F on Se's site in AgCu2NbSe4 (space group P-42m) was studied in r2SCAN+rVV10 with HSE06 band edges, where its photoluminescence linewidth at 300 K for recombination of a valence-band hole with the defect in charge state 0 equals 0.27 eV.

BClBrI (space group #11) (under biaxial strain of -1% in the (010) plane) was studied in PBE0, where its calculated minimum direct band gap equals 5.397 eV.

Within r2SCAN+SOC, In2GeSe4 (space group C2/m) (remark: The undoped crystal's own electrons and holes change the coefficient by 10 μV/K or more up to 10¹⁹ per cm³ at 600 K and up to 10²⁰ at 900 K, and the second set's often at heavier doping and lower temperature too. Those values, of which some even have their sign reversed, hang on the gap, and on giving electrons and holes the same relaxation time. r2SCAN usually makes a gap too narrow. HSE06 gives these bands a gap of 0.56 eV) is found to have a relaxation-time-normalized electrical conductivity of the undoped crystal at 300 K of 0.013 ×10¹⁸ per Ω m s, a relaxation-time-normalized electrical conductivity of the undoped crystal at 600 K of 0.60 ×10¹⁸ per Ω m s and a relaxation-time-normalized electrical conductivity of the undoped crystal at 900 K of 2.8 ×10¹⁸ per Ω m s.

the silver mercury iodide AgHgI2 (space group #2) was studied in r2SCAN+rVV10, where its energy above the convex hull equals 6 meV atom⁻¹, its E_coh equals 1.98 eV atom⁻¹, its theoretical density equals 6.91 g cm⁻³ and its formation energy with SOC equals -0.267 eV atom⁻¹.

Within r2SCAN, cobalt monoboride (space group #63) is found to have an optical absorption per unit volume of a small spherical particle in water between 400 and 700 nm of 12 μm²/μm³ and an optical absorption per unit volume of a small spherical particle in water between 700 and 1350 nm of 4.4 μm²/μm³.

Within r2SCAN, the Y-Fe-Zn compound YFe4Zn (space group #216) is found to have a net magnetization of 1.21 T and a spin polarization ratio at the Fermi level of -31 %.

The neutral sulfur self-interstitial in ordered Mg0.375Zn0.625S (space group #156) (48 atoms per supercell) was studied in HSE06, where its calculated largest energy gap near the Fermi level equals 2.672 eV and its calculated gap between the highest occupied and lowest unoccupied levels equals 2.672 eV.

Within HSE06, Ag(BF4)2 (space group #12) is found to have a maximum absolute local magnetic moment on Ag (atomic-sphere integration) of 0.66 μ_B.